{"compound": "Ag5 Au3 Cu1 Sn2", "space_group": "Cm, No. 8", "method": "r²SCAN", "unit cell volume (Z = 2) [Å³]": 414.6}
{"compound": "NiAs-type VP", "space_group": "P63/mmc, No. 194", "method": "GGA-PBE", "unit cell volume [Å³]": 53.40, "number of formula units Z": 2}
{"compound": "Be2 O7 Si1 Sm2", "space_group": "P-421m, No. 113", "method": "HSE", "unit-cell volume [Å³]": 263.0, "number of formula units Z": 2, "volume per atom [Å³]": 10.96}
{"compound": "hexagonal CrSi2", "method": "MACE-MPA-0 (machine-learned potential)", "unit cell volume [Å³]": 107.1, "number of atoms in the cell": 9, "volume per atom [Å³]": 11.90}
{"compound": "Cd1 Fe1 Zn5", "space_group": "Ama2, No. 40", "method": "SevenNet-l3i5 (machine-learned potential)", "cell volume V [Å³]": 438.0, "number of atoms in the cell": 28, "volume per atom [Å³]": 15.64}
{"compound": "F2 Na1 Nb1 O2", "space_group": "P21/c, No. 14", "method": "r²SCAN+rVV10", "unit cell volume (24 atoms) [Å³]": 309.8, "volume per atom [Å³]": 12.91}
{"compound": "As1 Th1", "space_group": "Pm-3m, No. 221", "method": "PET-MAD-S 1.6 (machine-learned potential)", "volume of the conventional unit cell [Å³]": 48.15, "number of atoms in the cell": 2, "volume per atom [Å³]": 24.08}
{"compound": "Hf2V2C3N", "space_group": "C2/m", "method": "HSE", "conventional cell volume [Å³]": 166.2, "number of atoms in the cell": 16, "volume per atom [Å³]": 10.39}
{"compound": "Ge1 O4 Ti1", "space_group": "P21/c, No. 14", "method": "r²SCAN+D3(BJ)-ATM", "volume of the unit cell (Z = 2) [Å³]": 117.8}
{"compound": "Hf2 Mo1 Si8 Zr1", "space_group": "C222, No. 21", "method": "PET-OMAD-S (machine-learned potential)", "unit cell volume (24 atoms) [Å³]": 364.9}
{"compound": "Al2 Ba1 Te4", "space_group": "I422, No. 97", "method": "PET-MAD-S 1.6+D3(BJ) (machine-learned potential)", "conventional cell volume [Å³]": 487.3, "number of atoms in the cell": 14, "volume per atom [Å³]": 34.81}
{"compound": "Sb2 Se5 Sn2", "space_group": "P-3m1, No. 164", "method": "HSE06+D3", "cell volume V [Å³]": 231.8, "number of formula units Z": 1}